Simulation summary

formula	space group	case	measured	functional	result
AuPd2Sn	P-6m2	-	-	r²SCAN	ρ 12.09 g/cm³; average nearest-neighbor distance 2.701 Å; length of lattice vector a 3.251 Å; lattice constant c 7.928 Å; average of the 12 shortest interatomic distances from the Pd site 2.991 Å
platinum silicide (Pt4Si)	#129	-	-	r²SCAN	ρ 17.45 g/cm³; energy relative to competing phases -18 meV/atom; cohesive energy 5.96 eV per atom; electronic density of states at the Fermi level N(EF) 0.45 per eV per atom
ZnPO3I	#4	-	-	r2SCAN+rVV10	ρ 3.87 g/cm³; energy relative to competing phases 40 meV/atom; cohesive energy 4.36 eV per atom
Fe2O3·2H2O	#5	-	-	r2SCAN+U+rVV10	ρ 2.80 g/cm³; energy relative to competing phases 128 meV/atom
Tm5Pd2Bi intermetallic	#140	-	-	r²SCAN	ρ 10.59 g/cm³; energy relative to competing phases -2 meV/atom; electronic density of states at the Fermi level N(EF) 0.60 per eV per atom
silver holmium telluride (AgHoTe2)	#113	-	AgHoTe2 (tetragonal, AgGdTe2 type): density = 7.6 g/cm³ (X-ray)	r2SCAN+rVV10	ρ 7.58 g/cm³; energy relative to competing phases 0 meV/atom
thallium yttrium selenide (TlYSe2)	#166	-	TlYSe2 (monoclinic): density = 6.34 g/cm³ (X-ray)	r2SCAN+rVV10	ρ 6.56 g/cm³; cohesive energy 4.63 eV per atom
sodium lithium rhenium oxide (Na3Li2ReO6)	#12	-	-	r²SCAN	ρ 4.88 g/cm³; energy relative to competing phases 11 meV/atom; cohesive energy 4.58 eV per atom
lead mercury oxide (PbHgO3)	#167	-	-	r²SCAN	ρ 10.75 g/cm³; energy relative to competing phases 33 meV/atom; cohesive energy 3.07 eV per atom; electronic density of states at the Fermi level N(EF) 0.05 per eV per atom
scandium gallium oxide (Sc3Ga5O12)	#230	-	-	r²SCAN	ρ 5.26 g/cm³; energy relative to competing phases 51 meV/atom; cohesive energy 5.72 eV per atom
Bi2SeS2	#160	-	-	r2SCAN+D4	ρ 6.83 g/cm³; energy relative to competing phases 16 meV/atom
3R-Fe2Ga2S5	-	-	-	r2SCAN+rVV10	ρ 4.01 g/cm³; cohesive energy 4.12 eV per atom
hafnium zirconium vanadium nitride (HfZr6VN8)	#10	-	-	GGA-PBEsol	ρ 8.101 g/cm³; average nearest-neighbor distance 2.227 Å; length of lattice vector a 5.512 Å; b lattice parameter 3.185 Å; lattice constant c 10.53 Å; β (conventional cell) 99.89 deg
Nb2Ni3CdSn3	C222	-	-	r²SCAN	ρ 8.41 g/cm³; energy relative to competing phases 3 meV/atom; cohesive energy 4.44 eV per atom
La9Ni intermetallic	#63	-	-	GGA-PBE	ρ 6.35 g/cm³; energy relative to competing phases 10 meV/atom; cohesive energy 4.35 eV per atom; electronic density of states at the Fermi level N(EF) 1.69 per eV per atom
C15 LaPt2	#227	-	-	GGA-PBEsol	ρ 15.11 g/cm³; electronic density of states at the Fermi level N(EF) 0.32 per eV per atom
bismuth platinum telluride (BiPtTe)	#198	-	BiPtTe (maslovite, Pa-3): density = 11.81 g/cm³ (calculated from X-ray cell)	r²SCAN	ρ 11.62 g/cm³; energy relative to competing phases -7 meV/atom; cohesive energy 3.78 eV per atom; electronic density of states at the Fermi level N(EF) 0.47 per eV per atom
OsPS	#14	-	density = 9.24 g/cm³ (arsenopyrite type, 298 K, X-ray density)	r²SCAN	ρ 9.11 g/cm³; energy relative to competing phases 113 meV/atom; cohesive energy 5.27 eV per atom
thallium lutetium platinum telluride (Tl2LuPtTe4)	#166	-	-	rev-vdW-DF2	ρ 8.82 g/cm³; energy relative to competing phases 94 meV/atom; electronic density of states at the Fermi level N(EF) 0.64 per eV per atom
LaBiFe2O6	Imm2	-	-	r2SCAN+U	ρ 7.59 g/cm³
BaRuP	P4/nmm	-	-	optB86b-vdW	ρ 5.64 g/cm³; energy relative to competing phases -5 meV/atom; electronic density of states at the Fermi level N(EF) 0.68 per eV per atom
barium cobalt niobium oxide (Ba2CoNbO6)	#225	non-spin-polarized	-	r2SCAN+U	ρ 6.89 g/cm³
potassium ruthenium niobium oxide (K2RuNbO6)	#123	-	-	r²SCAN	ρ 5.00 g/cm³; energy relative to competing phases 23 meV/atom; cohesive energy 5.22 eV per atom
MnW2Cl8	P2/m	-	-	r2SCAN+U+rVV10	ρ 4.48 g/cm³; energy relative to competing phases 40 meV/atom